First-principles data

Within r2SCAN with spin–orbit coupling, holes in LiScP2O7 (P21) (remark: The holes are so heavy that they may hop rather than move in bands, which the calculation assumes) is found to have a Seebeck coefficient S at T = 900 K and doping concentration 1e+18 cm⁻³ of 826 uV/K, a Seebeck coefficient S at T = 900 K and doping concentration 1e+19 cm⁻³ of 628 uV/K, a Seebeck coefficient S at T = 900 K and doping concentration 1e+20 cm⁻³ of 429 uV/K and a Seebeck coefficient S at T = 900 K and doping concentration 1e+21 cm⁻³ of 227 uV/K.

Electron carriers in Bi2ZnO4 (C2/m) was studied in HSE06 with spin–orbit coupling, where its Seebeck coefficient S at T = 900 K and doping concentration 1e+18 cm⁻³ equals -622 uV/K, its Seebeck coefficient S at T = 900 K and doping concentration 1e+19 cm⁻³ equals -424 uV/K, its Seebeck coefficient S at T = 900 K and doping concentration 1e+20 cm⁻³ equals -231 uV/K and its Seebeck coefficient S at T = 900 K and doping concentration 1e+21 cm⁻³ equals -71 uV/K.

Positive charge carriers (holes) in Y3NTe3 (P2_1/c) was studied in HSE06 with spin–orbit coupling, where its Seebeck coefficient S at T = 900 K and doping concentration 1e+18 cm⁻³ equals 544 uV/K, its Seebeck coefficient S at T = 900 K and doping concentration 1e+19 cm⁻³ equals 349 uV/K, its Seebeck coefficient S at T = 900 K and doping concentration 1e+20 cm⁻³ equals 173 uV/K and its Seebeck coefficient S at T = 900 K and doping concentration 1e+21 cm⁻³ equals 60 uV/K.

Electron carriers in Sr2CaIn2As4 (C2/m) was studied in r2SCAN with spin–orbit coupling (remark: The undoped crystal's own electrons and holes change the coefficient by 10 μV/K or more up to 10¹⁸ per cm³ at 600 K and up to 10¹⁹ at 900 K, and the second set's often at heavier doping and lower temperature too. Those values hang on the gap, and on giving electrons and holes the same relaxation time. r2SCAN usually makes a gap too narrow. HSE06 gives these bands a gap of 0.73 eV), where its Seebeck coefficient S at T = 900 K and doping concentration 1e+18 cm⁻³ equals -146 uV/K, its Seebeck coefficient S at T = 900 K and doping concentration 1e+19 cm⁻³ equals -296 uV/K, its Seebeck coefficient S at T = 900 K and doping concentration 1e+20 cm⁻³ equals -210 uV/K and its Seebeck coefficient S at T = 900 K and doping concentration 1e+21 cm⁻³ equals -68 uV/K.

Within r2SCAN with spin–orbit coupling, electron carriers in thenardite (sodium sulfate) (Fddd) is found to have a Seebeck coefficient S at T = 900 K and doping concentration 1e+18 cm⁻³ of -554 uV/K, a Seebeck coefficient S at T = 900 K and doping concentration 1e+19 cm⁻³ of -357 uV/K and a Seebeck coefficient S at T = 900 K and doping concentration 1e+20 cm⁻³ of -172 uV/K.

Positive charge carriers (holes) in cesium aluminum molybdate (P-3m1) was studied in r2SCAN with spin–orbit coupling, where its Seebeck coefficient S at T = 900 K and doping concentration 1e+18 cm⁻³ equals 830 uV/K, its Seebeck coefficient S at T = 900 K and doping concentration 1e+19 cm⁻³ equals 631 uV/K, its Seebeck coefficient S at T = 900 K and doping concentration 1e+20 cm⁻³ equals 434 uV/K and its Seebeck coefficient S at T = 900 K and doping concentration 1e+21 cm⁻³ equals 244 uV/K.

Within r2SCAN with spin–orbit coupling, holes in Sr2PO3N (Pnma) is found to have a Seebeck coefficient S at T = 900 K and doping concentration 1e+18 cm⁻³ of 755 uV/K, a Seebeck coefficient S at T = 900 K and doping concentration 1e+19 cm⁻³ of 557 uV/K, a Seebeck coefficient S at T = 900 K and doping concentration 1e+20 cm⁻³ of 359 uV/K and a Seebeck coefficient S at T = 900 K and doping concentration 1e+21 cm⁻³ of 166 uV/K.

Positive charge carriers (holes) in phenacite-type zinc germanate was studied in HSE06 with spin–orbit coupling, where its Seebeck coefficient S at T = 900 K and doping concentration 1e+18 cm⁻³ equals 838 uV/K, its Seebeck coefficient S at T = 900 K and doping concentration 1e+19 cm⁻³ equals 640 uV/K, its Seebeck coefficient S at T = 900 K and doping concentration 1e+20 cm⁻³ equals 441 uV/K and its Seebeck coefficient S at T = 900 K and doping concentration 1e+21 cm⁻³ equals 242 uV/K.

Within r2SCAN with spin–orbit coupling, electrons in CaAl2Ge2 (P-3m1) (remark: The undoped crystal's own electrons and holes change the coefficient by 10 μV/K or more up to 10²⁰ per cm³ at 300 K, up to 10²⁰ at 600 K and up to 10²⁰ at 900 K, and the second set's often at heavier doping and lower temperature too. Those values hang on the overlap, and on giving electrons and holes the same relaxation time. r2SCAN can close a real gap. HSE06 gives these bands no gap) is found to have a Seebeck coefficient S at T = 900 K and doping concentration 1e+18 cm⁻³ of -68 uV/K, a Seebeck coefficient S at T = 900 K and doping concentration 1e+19 cm⁻³ of -71 uV/K, a Seebeck coefficient S at T = 900 K and doping concentration 1e+20 cm⁻³ of -89 uV/K and a Seebeck coefficient S at T = 900 K and doping concentration 1e+21 cm⁻³ of -80 uV/K.

Within HSE06 with spin–orbit coupling, positive charge carriers (holes) in rhodium phosphate (Imma) is found to have a Seebeck coefficient S at T = 900 K and doping concentration 1e+18 cm⁻³ of 798 uV/K, a Seebeck coefficient S at T = 900 K and doping concentration 1e+19 cm⁻³ of 600 uV/K, a Seebeck coefficient S at T = 900 K and doping concentration 1e+20 cm⁻³ of 402 uV/K and a Seebeck coefficient S at T = 900 K and doping concentration 1e+21 cm⁻³ of 207 uV/K.

Electron carriers in BaTe2F10 (C2/c) was studied in HSE06 with spin–orbit coupling, where its Seebeck coefficient S at T = 900 K and doping concentration 1e+18 cm⁻³ equals -719 uV/K, its Seebeck coefficient S at T = 900 K and doping concentration 1e+19 cm⁻³ equals -521 uV/K, its Seebeck coefficient S at T = 900 K and doping concentration 1e+20 cm⁻³ equals -323 uV/K and its Seebeck coefficient S at T = 900 K and doping concentration 1e+21 cm⁻³ equals -131 uV/K.

Within r2SCAN with spin–orbit coupling, positive charge carriers (holes) in (H3O)2ZrF6 (C2/c) (remark: The holes are so heavy that they may hop rather than move in bands, which the calculation assumes) is found to have a Seebeck coefficient S at T = 900 K and doping concentration 1e+18 cm⁻³ of 886 uV/K, a Seebeck coefficient S at T = 900 K and doping concentration 1e+19 cm⁻³ of 687 uV/K, a Seebeck coefficient S at T = 900 K and doping concentration 1e+20 cm⁻³ of 489 uV/K and a Seebeck coefficient S at T = 900 K and doping concentration 1e+21 cm⁻³ of 288 uV/K.